Calculated properties

Task: estimate the DFT-r2SCAN result for Zr4Ag (space group I4/mmm).
Answer: unit cell volume (Z = 2) 219.5 Å³ and volume per atom 21.95 Å³